Simulation summary

| Crystal | Space group | Functional | Result |
|---|---|---|---|
| Co2Pt7 | P-31m | PBEsol | unit-cell volume 127.9 Å³; number of formula units Z 1; volume per atom 14.21 Å³ |
| delafossite CuRhO2 | R-3m | PBEsol | unit-cell volume (hexagonal axes) 140.6 Å³; number of formula units Z 3 |